Calculated properties

Compound; Space group; Functional; Remark; Result
Mg₄W₃O₁₄; P-1; r2SCAN+U; -; "unit-cell volume 470.0 Å³; number of atoms in the cell 42"
Sr₂SbAsO₆; C2/m; DFT-r2SCAN; -; "unit-cell volume 266.1 Å³; number of atoms in the cell 20"
AlBN₂; R3m; SevenNet-l3i5 (machine-learned potential); -; unit-cell volume (hexagonal axes, Z = 3) 100.6 Å³
Pt3Al; I4/mcm; DFT-PBEsol; -; unit-cell volume (Z = 4) 232.2 Å³
VRh₂Ir; P4/mmm; DFT-r2SCAN; -; "unit-cell volume 54.24 Å³; number of atoms in the cell 4; volume per atom 13.56 Å³"
Ta3TiRu4; Im-3m; DFT-r2SCAN; -; unit-cell volume (16 atoms) 247.3 Å³
Y₂PtN₂; I4/mmm; r2SCAN+rVV10; -; "unit-cell volume 148.8 Å³; number of formula units Z 2"
NaAlSi; P4/nmm; DFT (LDA); -; "unit-cell volume (6 atoms) 118.8 Å³; volume per atom 19.79 Å³"
Ga₂AlInAs₃Sb; Pmm2; MACE-MPA-0 (machine-learned potential); -; unit-cell volume (8 atoms) 210.6 Å³
La₂SiO₄(CN₂); P2₁/c; DFT-r2SCAN; -; "unit-cell volume (40 atoms) 538.0 Å³; volume per atom 13.45 Å³"
ZnMn₂S₄; Fd-3m; DFT-PBE; doubtful; "unit-cell volume 1056 Å³; number of formula units Z 8; volume per atom 18.86 Å³"
BaSrLuBiO6; F-43m; r2SCAN+D3(BJ); -; unit-cell volume (Z = 4) 603.0 Å³